First-principles data

ZrMo2O8 (C2/c) by HSE06 → net moment 0.00 μB/formula unit
MgGaAlO4 (P4122, #91) by r2SCAN → magnetic moment 0.00 μB/formula unit
GdMn2Co9Ni (Imm2, #44) by PBE+U (remark: another spin order may be lower) → total magnetization 12.94 μB per formula unit
Y2ZnRhO6 (P21/c, #14) by r2SCAN → total magnetic moment 0.00 μB per formula unit
CsSnBr3 (Cmcm, #63) by r2SCAN+rVV10 → total magnetization 0.00 μB per formula unit
Sc2ZrSnO6 (P1, #1) by r2SCAN → total magnetic moment 0.00 μB per formula unit
VSn2 (P6222, #180) by PBEsol → magnetic moment per formula unit 0.43 μB
HfTe2 (P-3m1, #164) by vdW-DF-cx → magnetic moment 0.00 μB per formula unit
AgAsSe2 (R-3, #148) by r2SCAN+rVV10 → net magnetic moment 0.00 μB per formula unit
Ru2BeSi (Fm-3m) by r2SCAN → net magnetic moment 0.00 μB/formula unit
Ba3Dy2O3(BO3)2 (P63/mmc, #194) by r2SCAN (remark: 4f moments left out) → magnetic moment 0.00 μB/formula unit
Pd2B (Pnnm, #58) by r2SCAN → net moment 0.00 μB/formula unit